Calculated properties

Calculations on a magnesium substitutional on gallium (Mg_Ga) in Bi3GaS6 (space group #36) (optimal growth conditions for forming the defect) with r2SCAN+rVV10 with HSE06 band edges yield a formation energy at the VBM for charge state +1 of 0.16 eV and a formation energy at the VBM for charge state -1 of 1.90 eV.
With r2SCAN with HSE06 band edges, we obtain for a beryllium substitutional on zirconium (Be_Zr) in zirconia (space group #137) (optimal growth conditions for forming the defect) (remark: further charges may be stable) a formation energy at the VBM for charge state 0 of 4.46 eV, a formation energy at the VBM for charge state -1 of 6.58 eV and a formation energy at the VBM for charge state -2 of 7.54 eV.